Simulation summary

- IrInO4 (space group P21/c): DFT (PBEsol) unit cell volume 141.0 Å³, number of atoms in the cell 12
- Na2LaYS4 (space group P2/m): vdW-DF2 unit cell volume 202.4 Å³, number of formula units Z 1
- MgHfAg2 (space group Fm-3m): PET-OMAD-S (machine-learned potential) unit cell volume 291.0 Å³, number of atoms in the cell 16, volume per atom 18.19 Å³
- BN (space group F-43m): DFT (PBEsol) unit cell volume (Z = 4) 46.92 Å³
- Li2S (space group P63/mmc): r2SCAN+D4 unit cell volume 92.64 Å³, number of atoms in the cell 6
- Cs2HfBr6 (space group P-3m1): DFT (r2SCAN) unit cell volume (Z = 1) 326.6 Å³, volume per atom 36.28 Å³
- CaCdC4N4S4 (space group C2): DFT (r2SCAN) unit cell volume (Z = 2) 548.4 Å³, volume per atom 19.58 Å³
- Sr3Fe2Si3O12 (space group Ia-3d): DFT (r2SCAN) unit cell volume 1894 Å³, number of formula units Z 8
- La4PdIn (space group C2/c): DFT (r2SCAN) unit cell volume (Z = 4) 746.6 Å³
- Li2CdSiSe4 (space group I-42m): DFT (r2SCAN) unit cell volume (Z = 2) 382.1 Å³
- Cd3V2O8 (space group C2/m): DFT (r2SCAN) unit cell volume 332.3 Å³, number of atoms in the cell 26
- NaBeSb (space group P4/nmm): DFT (r2SCAN) unit cell volume (6 atoms) 128.1 Å³